Computed values

When O vacancy in Mg5CdO6 (C2/m) (site 8j at 0.24 0.18 0.24) is calculated with r²SCAN with HSE06 band edges (remark: further charges may be stable), the (2+/+) CTL above the VBM is 2.23 eV, the (2+/+) CTL below the CBM is 2.33 eV, the (+/0) CTL above the VBM is 2.72 eV and the (+/0) CTL below the CBM is 1.84 eV.

When S on Cl's site in ScOCl (Pmmn) is calculated with HSE06, the (3+/+) CTL above the VBM is 0.87 eV, the (3+/+) CTL below the CBM is 5.13 eV, the (+/0) CTL above the VBM is 2.08 eV, the (+/0) CTL below the CBM is 3.92 eV, the (0/-) CTL above the VBM is 2.83 eV and the (0/-) CTL below the CBM is 3.17 eV.

We ran HSE06 on the Si_In–V_In center in bixbyite indium sesquioxide (Ia-3) (remark: the host may rearrange around Si_In–v_In(+2); the host may rearrange around Si_In–v_In(+1)) and found that its (2+/+) CTL above the VBM is 0.65 eV and its (2+/+) CTL below the CBM is 1.95 eV.

When the point defect Th_i in ThOSe (thorium oxide selenide) (P4/nmm) is calculated with r²SCAN with HSE06 band edges (remark: further charges may be stable), the (4+/3+) CTL above the VBM is 1.18 eV, the (4+/3+) CTL below the CBM is 0.43 eV and the (3+/2+) CTL above the VBM is 1.44 eV.

We ran r²SCAN on the point defect Zn_Y in glassy Y0.4O0.6 (mean value for the sites sampled) (remark: the same calculation in HSE06 failed its lab check; a learned potential made the glass) and found that its (0/-) CTL above the VBM is 0.25 eV.

When the point defect Sn_Sb in La3S6Sb (Cmc21) is calculated with DD-RSH-CAM, the (+/-) CTL above the VBM is 1.15 eV and the (+/-) CTL below the CBM is 1.03 eV.

When Ba on Cs's site in CsHoCdTe3 (Cmcm) is calculated with r²SCAN+rVV10 with HSE06 band edges (remark: 4f levels left out), the (+/-) CTL above the VBM is 1.90 eV and the (+/-) CTL below the CBM is 0.30 eV.

We ran r²SCAN with HSE06 band edges on La on Ba's site in BaSbO(BO3) (Pnma) and found that its (+/-) CTL above the VBM is 3.63 eV and its (+/-) CTL below the CBM is 1.20 eV.

We ran r²SCAN with HSE06 band edges on a substitutional vanadium impurity at the lithium site in Li7NbO6 (R3) (Wyckoff position 9b at (0.01, 0.39, 0.46)) (remark: The perfect crystal gains by a distortion that a defect or a carrier set off in another calculation, so it is probably unstable at 0 K, and these numbers are for the undistorted form) and found that its (+/0) CTL above the VBM is 4.16 eV and its (0/-) CTL above the VBM is 4.83 eV.

We ran HSE06 on the point defect Zr_Bi in orthorhombic bismuth trisulfide (4c lattice site at (0.01, 0.25, 0.17) in reduced coordinates) (remark: further charges may be stable) and found that its (2+/+) CTL above the VBM is 0.18 eV, its (2+/+) CTL below the CBM is 1.80 eV, its (+/-) CTL above the VBM is 1.95 eV and its (+/-) CTL below the CBM is 0.04 eV.

We ran r²SCAN+rVV10 with HSE06 band edges on the point defect Sb_Ge in As4CdGeIn2 (I-42m) and found that its (+/0) CTL above the VBM is 0.46 eV and its (+/0) CTL below the CBM is 0.00 eV.

We ran r²SCAN+rVV10 with HSE06 band edges on the point defect Al_Hf in AgCsHfTe3 (P21/m) and found that its (0/-) CTL above the VBM is 0.03 eV and its (0/-) CTL below the CBM is 0.74 eV.